Calculated properties

formula	space group	system	functional	result
Pt(SO4)2	P21/c	-	r2SCAN+rVV10	electron affinity (EA) of a single layer 9.00 eV; monolayer total magnetic moment 1 μB per formula unit; out-of-plane distance between a layer's outermost nuclei 6.21 Å; interlayer spacing in the crystal 7.81 Å; shortest interlayer contact 2.89 Å
La4SnSeS2	P2/m	-	r2SCAN+rVV10	elastic stiffness C44 58.7 GPa; elastic stiffness C55 58.5 GPa; elastic stiffness C66 42.4 GPa; elastic stiffness C15 -25.5 GPa; elastic stiffness C25 23.2 GPa; elastic stiffness C35 0.2 GPa
HfRuIrAl	F-43m	-	LDA	compression modulus 244 GPa
MgAg2Ga	P63/mmc, no. 194	-	r²SCAN	lightness (L*) 84; CIE 1976 a* coordinate 3; color parameter b* 2; CIELAB chroma C* 4
YFeSi	P4/nmm, no. 129	-	r2SCAN+rVV10	surface energy of the most stable facet and termination 0.99 J m-2; Φ (lowest-energy face, lowest-energy termination) 2.95 eV
CBrAs	R3m, no. 160	-1.5% (0001) biaxial strain	LDA	direction-averaged hole mass mh (harmonic mean) 0.661 m_e; E_strain 1.363 meV atom⁻¹; mean in-plane stress (negative in compression) -0.435 GPa
YSc2S4	Cmcm, no. 63	-	r²SCAN	number of 4d electrons per yttrium atom in filled states 1.8; number of 3d electrons per scandium atom in filled states 1.7; number of 3p electrons per sulfur atom in filled states 4.8; sulfur 3p band centre (filled states only, Fermi level at zero) -4.84 eV
ScAl2N3	I-4m2, no. 119	uniaxial strain ∥ [100]: -1.5%	r²SCAN	calculated minimum direct energy gap 2.816 eV
DyCo3B2	P6/mmm	-	r²SCAN	cobalt electric field gradient (Vzz) 4.03 ×10²¹ V/m²; EFG asymmetry parameter η at the Co site 0.79; Co quadrupolar coupling magnitude 40.9 MHz; highest ν_NQR(Co) 8.18 MHz; boron electric field gradient (Vzz) -0.22 ×10²¹ V/m²; EFG asymmetry parameter η at the B site 0.13
Ag2CdSiTeS3	Cm, no. 8	-	r²SCAN	temperature coefficient of the conduction band edge at 300 K (fixed lattice) -0.18 meV/K; ZPR_c at fixed lattice constants -33 meV; CBM renormalization at 300 K without thermal expansion -73 meV
BiHP4O12	P-1, no. 2	-	r²SCAN	electron Fröhlich coupling constant 5.40; polaronic binding energy of a conduction electron 342 meV; hole polaron coupling constant (Froehlich alpha) 14.5; mean energy of the longitudinal polar phonons 58 meV
Sr2SeH2	I4/mmm, no. 139	-	MACE-MPA-0 (machine-learned potential)	lowest optical phonon frequency at Γ (imaginary shown as negative) 87.44 cm^-1